Calculated properties

- LaRhTe [P63/mmc]: DFT-r2SCAN unit cell volume 147.6 Å³, number of atoms in the cell 6